First-principles data

compound	space group	case	method	BEEF-vdW ensemble spread of the O* binding energy [eV]
Mn2CoSn3	Cmmm	(001) surface	the study of adsorption in BEEF-vdW (on RPBE's structures)	0.19
Ca$_5$Ag$_3$(001) slab	I4/mcm	-	the study of adsorption in BEEF-vdW (on RPBE's structures)	0.51